Calculated properties

Mo$_{3}$W$_{2}$S$_{4}$Se$_{6}$ (space group Cm), two-dimensional structure, 1 layer
functional: r2SCAN+D3(BJ)
mean NN distance: 2.450 Å
thickness between the outermost atoms: 3.531 Å
lattice parameter a: 3.251 Å
b-axis length: 28.10 Å

Ca5Au2Ge2 (space group Cmce)
functional: DFT (r2SCAN)
mean Bader basin volume V$_{Bader}$ of Ca: 15.1 Å³
mean Bader basin volume V$_{Bader}$ of Au: 42.0 Å³
mean Bader basin volume V$_{Bader}$ of Ge: 38.1 Å³

Ba2Pt3InGa4 (space group P-4m2)
functional: DFT (r2SCAN)
bare plasma frequency ω$_{pl}$: 4.07 eV
root mean square (RMS) electron velocity on the Fermi surface: 4.93 ×10⁵ m/s
product of resistivity and mean free path: 15.2 ×10⁻¹⁶ Ω m²
minimum plasma frequency: 2.58 eV
ω$_{p}$,max: 4.63 eV
figure of merit ρλ along the optimal transport axis: 11.9 ×10⁻¹⁶ Ω m²

VNbMgO$_{2}$F$_{8}$ (space group Cm), +3.6% uniaxial strain along [100]
functional: r2SCAN+D3(BJ)
atomic volume: 15.0 Å^3/atom

W$_{3}$TiSi$_{2}$ (space group C2/c), compare: mixture
functional: BEEF-vdW
E$_{f}$ (BEEF-vdW): -0.331 eV/atom
formation energy uncertainty from the BEEF-vdW ensemble: 0.149 eV/atom
uncertainty in the energy above the competing-phase mixture: 15 meV per atom
fraction of ensemble samples in which its formation from the competing phases is energetically favourable: 5 %

FeAl$_{3}$ (iron trialuminide) (space group P4$_{2}$/mnm)
functional: r2SCAN + spin-orbit coupling
remark: The undoped crystal's own electrons and holes change the coefficient by 10 μV/K or more up to 10¹⁸ per cm³ at 300 K, up to 10¹⁹ at 600 K and up to 10²⁰ at 900 K, and the second set's often at heavier doping and lower temperature too. Those values hang on the gap, and on giving electrons and holes the same relaxation time. HSE06 gives these bands a gap of 0.65 eV
intrinsic thermopower at 300 K: 181 μV/K
intrinsic thermopower at 600 K: 125 μV/K
intrinsic thermopower at 900 K: 87 μV/K

YAgMo2O8 (space group I-4m2)
functional: DFT (r2SCAN)
E$_{hull}$: 39 meV per atom
cohesive energy of the solid: 5.70 eV/atom
crystal density: 4.86 g cm⁻³

junction between InSb and InGaSb (In content 87.5%) on In$_{0.875}$Ga$_{0.125}$Sb(001)
functional: HSE06 + spin-orbit coupling
conduction band offset ΔE$_{c}$ (positive if lower in InSb): -0.073 eV
valence band offset ΔE$_{v}$ (positive if lower in In$_{0.875}$Ga$_{0.125}$Sb): 0.021 eV
theoretical band gap E$_{g}$ of InSb: 0.103 eV
theoretical band gap E$_{g}$ of In$_{0.875}$Ga$_{0.125}$Sb: 0.051 eV

hexagonal Al$_{5}$C$_{3}$N(0001)/hexagonal MoS$_{2}$(0001)
functional: r2SCAN+rVV10
interfacial work of separation: 0.77 J/m2
shortest interatomic distance across the interface: 2.60 Å
interfacial dipole: -1.01 eV

BaLi$_{2}$Na$_{2}$P$_{2}$ (space group R-3m)
functional: DFT-PBEsol
lowest zone-centre optic mode frequency (negative when imaginary): 83.48 cm-1
κ$_{l}$,avg (300 K): 2.075 W/mK
lattice contribution to the thermal conductivity normal to the c axis at 300 K: 2.438 W/mK
κ$_{L}$ along the c axis at 300 K: 1.347 W/mK
isotropic average of the lattice thermal conductivity tensor at 300 K in the absence of isotopic disorder: 2.080 W/mK

Cu$_{5}$Pt$_{2}$B (space group Pbam)
functional: DFT (r2SCAN)
mean Bader basin volume V$_{Bader}$ of Pt: 16.8 Å³
mean Bader basin volume V$_{Bader}$ of Cu: 11.1 Å³
mean Bader basin volume V$_{Bader}$ of B: 6.7 Å³

L10 PtCr(001) surface
functional: DFT (r2SCAN)
surface energy: 2.45 J/m2

MoWS$_{4}$ (space group P-3m1), Re at the Mo position
functional: r2SCAN+rVV10 with HSE06 band edges
zero-phonon energy for hole capture at a centre of charge 0: 0.89 eV
Franck-Condon shift d$_{FC}$ for capture of a hole by a center of charge 0: 0.25 eV
average phonon energy for hole capture in charge state 0: 22 meV
lower limit of the Huang-Rhys parameter for hole capture at q = 0: 11.3
classical nonradiative hole-trapping barrier (defect charge 0 before capture): 0.41 eV
emission maximum assuming radiative hole capture by a center of charge 0: 0.64 eV

MoAs2 (space group Cmc21), at 6 GPa
functional: DFT (r2SCAN)
lattice parameter a: 3.232 Å
b-axis length: 11.65 Å
cell parameter along the c axis: 5.252 Å
crystal density: 8.254 g cm⁻³
mean NN distance: 2.440 Å
shortest As–neighbor distance in the first coordination shell: 2.379 Å

IrRuY$_{2}$ (space group Fm-3m)
functional: DFT (r2SCAN)
Fermi-level density of states g(E$_{F}$) in the presence of SOC: 0.45 per eV per atom
E$_{coh}$ (SOC): 5.77 eV/atom

C$_{6}$H$_{15}$ClN$_{2}$S (space group P-1)
functional: r2SCAN+rVV10
nearest-neighbour H–N distance: 1.03 Å
nearest-neighbour C–H distance: 1.09 Å
nearest-neighbour C–N distance: 1.33 Å
nearest-neighbour C–S distance: 1.68 Å
nearest-neighbour H–Cl distance: 1.99 Å